r2SCAN+rVV10 predicts that tetragonal BeMgTe2 (I-42d) has a bulk elastic modulus of 48 GPa.
HISS gives UCo4Sn (F-43m) a computed band gap of 0.00 eV.
DFT (r2SCAN) predicts that the (11-1) surface of wolframite-type GaO4Ta has a surface formation energy of 1.04 J m⁻².
DFT (r2SCAN) gives Ti3Nb2B6 (Cmmm) an ε2^inter(3 eV) of 17 and an ε2^inter(5 eV) of 11.